{"compound": "Ni4Pt intermetallic", "space_group": "No. 87", "method": "r²SCAN", "imaginary dielectric function ε2 (interband only) at 0.5 eV": 76, "imaginary dielectric function ε2 (interband only) at 0.75 eV": 43, "imaginary dielectric function ε2 (interband only) at 1 eV": 36, "imaginary dielectric function ε2 (interband only) at 1.25 eV": 38, "imaginary dielectric function ε2 (interband only) at 1.5 eV": 34, "imaginary dielectric function ε2 (interband only) at 2 eV": 23}
{"compound": "MgAg2Zn2 intermetallic", "space_group": "No. 127", "method": "r²SCAN", "imaginary dielectric function ε2 (interband only) at 3 eV": 9.1, "imaginary dielectric function ε2 (interband only) at 5 eV": 1.9}
{"compound": "CuAu2GeSe4", "space_group": "No. 82", "method": "r²SCAN", "imaginary dielectric function ε2 (interband only) at 3 eV": 8.3, "imaginary dielectric function ε2 (interband only) at 5 eV": 7.6}
{"compound": "Ca2LaPd9 intermetallic", "space_group": "No. 166", "method": "r²SCAN", "imaginary dielectric function ε2 (interband only) at 0.5 eV": 56, "imaginary dielectric function ε2 (interband only) at 0.75 eV": 33, "imaginary dielectric function ε2 (interband only) at 1 eV": 45, "imaginary dielectric function ε2 (interband only) at 1.25 eV": 33, "imaginary dielectric function ε2 (interband only) at 1.5 eV": 30, "imaginary dielectric function ε2 (interband only) at 2 eV": 20}
{"compound": "Cu3Au8Ga2 intermetallic", "space_group": "No. 10", "method": "r²SCAN", "imaginary dielectric function ε2 (interband only) at 0.5 eV": 131, "imaginary dielectric function ε2 (interband only) at 0.75 eV": 65, "imaginary dielectric function ε2 (interband only) at 1 eV": 30, "imaginary dielectric function ε2 (interband only) at 1.25 eV": 18, "imaginary dielectric function ε2 (interband only) at 1.5 eV": 13, "imaginary dielectric function ε2 (interband only) at 2 eV": 6.7}
{"compound": "MgZn2Ga7 intermetallic", "space_group": "No. 65", "method": "r²SCAN", "imaginary dielectric function ε2 (interband only) at 0.5 eV": 98, "imaginary dielectric function ε2 (interband only) at 0.75 eV": 79, "imaginary dielectric function ε2 (interband only) at 1 eV": 53, "imaginary dielectric function ε2 (interband only) at 1.25 eV": 49, "imaginary dielectric function ε2 (interband only) at 1.5 eV": 66, "imaginary dielectric function ε2 (interband only) at 2 eV": 40}
{"compound": "CaHfCu4Al2 intermetallic", "space_group": "No. 187", "method": "r²SCAN", "imaginary dielectric function ε2 (interband only) at 0.5 eV": 34, "imaginary dielectric function ε2 (interband only) at 0.75 eV": 35, "imaginary dielectric function ε2 (interband only) at 1 eV": 27, "imaginary dielectric function ε2 (interband only) at 1.25 eV": 21, "imaginary dielectric function ε2 (interband only) at 1.5 eV": 19, "imaginary dielectric function ε2 (interband only) at 2 eV": 17}
{"compound": "ScAuZn", "space_group": "P-6m2", "method": "r²SCAN", "imaginary dielectric function ε2 (interband only) at 0.5 eV": 85, "imaginary dielectric function ε2 (interband only) at 0.75 eV": 67, "imaginary dielectric function ε2 (interband only) at 1 eV": 30, "imaginary dielectric function ε2 (interband only) at 1.25 eV": 17, "imaginary dielectric function ε2 (interband only) at 1.5 eV": 14, "imaginary dielectric function ε2 (interband only) at 2 eV": 13}